First-principles data

With GGA-PBEsol, we obtain for Ca3In2O5Se (space group P4/mmm) a unit cell volume (11 atoms) of 177.7 Å³.

With MACE-MPA-0 (machine-learned potential), we obtain for BiTlCuCs (space group No. 160) a unit cell volume (hexagonal axes) of 431.3 Å³, a number of atoms in the cell of 12 and a volume per atom of 35.94 Å³.

With r2SCAN+rVV10, we obtain for Y(OH)Se·H2O (space group No. 28) a unit cell volume (Z = 2) of 163.5 Å³ and a volume per atom of 11.68 Å³.

With GGA-PBE, we obtain for ordered Ge0.125Si0.875C (space group No. 6) a unit cell volume of 172.4 Å³, a number of atoms in the cell of 16 and a volume per atom of 10.77 Å³.

With r2SCAN meta-GGA, we obtain for Re2ZrHo2Si3 (space group No. 63) a unit cell volume of 593.3 Å³ and a number of formula units Z of 4.

With r2SCAN meta-GGA, we obtain for CuRh2 (space group No. 164) a unit cell volume (6 atoms) of 78.72 Å³.

With r2SCAN meta-GGA, we obtain for Bi2MnCa (space group No. 129) a unit cell volume (Z = 2) of 226.2 Å³.

With r2SCAN+rVV10, we obtain for Na3BiCl6 (space group C2) a unit cell volume (20 atoms) of 529.6 Å³.

Calculations on ordered Ga0.5Al0.5As0.5Sb0.5 (space group No. 156) with PBE+D3(BJ) yield a unit cell volume of 103.0 Å³ and a number of atoms in the cell of 4.

Calculations on GeGa4STe6 (space group No. 164) with rev-vdW-DF2 yield a unit cell volume (Z = 1) of 311.6 Å³.

Calculations on AlGa7Se8 (space group No. 156) with rVV10 yield a unit cell volume of 410.9 Å³ and a number of formula units Z of 1.

With MS1, we obtain for ordered Sn0.5Ge1.5C3 (space group No. 119) a unit cell volume (20 atoms) of 228.5 Å³ and a volume per atom of 11.42 Å³.

Calculations on Mn2MoO6 (space group P-1) with HSE06 hybrid DFT yield a unit cell volume of 201.8 Å³ and a number of formula units Z of 2.

With r2SCAN meta-GGA, we obtain for AlTlS2 (space group No. 15) a unit cell volume (Z = 4) of 410.6 Å³.

Calculations on GeTe (space group No. 62) with r2SCAN+rVV10 yield a unit cell volume of 226.7 Å³ and a number of formula units Z of 4.

With r2SCAN meta-GGA, we obtain for Mo3LiTe3 (space group No. 176) a unit cell volume of 335.7 Å³, a number of atoms in the cell of 14 and a volume per atom of 23.98 Å³.

With r2SCAN meta-GGA, we obtain for BaEr2S4 (space group Pnma) a unit cell volume of 705.6 Å³, a number of atoms in the cell of 28 and a volume per atom of 25.20 Å³.

With GGA-PBEsol, we obtain for Al12W2NbTi (space group No. 139) a unit cell volume of 485.2 Å³ and a number of atoms in the cell of 32.

With HSE06+D3, we obtain for GaSeF (space group Pnnm) a unit cell volume of 239.4 Å³, a number of formula units Z of 4 and a volume per atom of 19.95 Å³.

With r2SCAN meta-GGA, we obtain for Sc2SbSe (space group Pnma) a unit cell volume (Z = 4) of 374.2 Å³.

Calculations on TiN with CHGNet 0.3.0 (machine-learned potential) yield a unit cell volume of 76.64 Å³ and a number of atoms in the cell of 8.

Calculations on B1 CrN with GGA-PBEsol (remark: not the ground state) yield a unit cell volume of 66.24 Å³, a number of atoms in the cell of 8 and a volume per atom of 8.280 Å³.

With r2SCAN+rVV10, we obtain for Ba4O2Br6 (space group No. 186) a unit cell volume of 751.4 Å³ and a number of formula units Z of 2.

With r2SCAN meta-GGA, we obtain for AlMn3Hf2 (space group No. 194) a unit cell volume (Z = 2) of 195.0 Å³.

With DFT-LDA, we obtain for CoYO3 (space group No. 167) a unit cell volume (hexagonal axes, 30 atoms) of 290.4 Å³ and a volume per atom of 9.681 Å³.

Calculations on ZrY2O5 (space group No. 62) with HSEsol yield a unit cell volume (Z = 4) of 365.8 Å³.

With MACE-MPA-0 (machine-learned potential), we obtain for smithsonite (ZnCO3) (space group R-3c) a unit cell volume (hexagonal axes) of 296.2 Å³ and a number of formula units Z of 6.

With HSE06 hybrid DFT, we obtain for Sr2ZnAs2 (space group Cmc21) a unit cell volume of 547.6 Å³ and a number of formula units Z of 4.

Calculations on Sn3Nb12As (space group No. 47) with r2SCAN meta-GGA yield a unit cell volume of 291.4 Å³ and a number of formula units Z of 1.

Calculations on InGa4PSb4 (space group R3m) with r2SCAN+SOC yield a unit cell volume (hexagonal axes) of 849.7 Å³ and a number of formula units Z of 3.

With r2SCAN meta-GGA, we obtain for AlY2Mg (space group No. 225) a unit cell volume of 399.3 Å³ and a number of formula units Z of 4.

Calculations on BaPb2F6 (space group P-62m) with HSEsol yield a unit cell volume (9 atoms) of 143.1 Å³ and a volume per atom of 15.90 Å³.